r²SCAN predicts that I6 Rb2 Ru1 (No. 225) has a conventional cell volume of 1448 Å³, a number of atoms in the cell of 36 and a volume per atom of 40.21 Å³. r²SCAN+D4 gives γ-Si₃N₄ (No. 227) a unit cell volume (Z = 8) of 458.6 Å³. PW91 predicts that La1 Ni2 Si2 (No. 139) has a conventional cell volume of 164.8 Å³, a number of formula units Z of 2 and a volume per atom of 16.48 Å³. PET-OMat-S (machine-learned potential) gives Ca2SiSe2S2 (Cc) a conventional cell volume (28 atoms) of 702.7 Å³. r²SCAN predicts that BeAl2TiO6 (P21) has a conventional cell volume (Z = 2) of 176.4 Å³ and a volume per atom of 8.820 Å³. PW91 predicts that MgCdZn3S5 (R3m) has a volume of the unit cell (hexagonal axes, 30 atoms) of 665.9 Å³. r²SCAN+D3 gives hexagonal ReB2 (P63/mmc) a unit cell volume (6 atoms) of 53.94 Å³. r²SCAN predicts that C1 Hf1 N1 Ti1 (No. 156) has a conventional cell volume of 45.53 Å³ and a number of atoms in the cell of 4.